Simulation summary

Within SevenNet-0 (machine-learned potential), LuIn₂Ga₂N₅ (space group Immm) is found to have a conventional cell volume (Z = 2) of 237.8 Å³.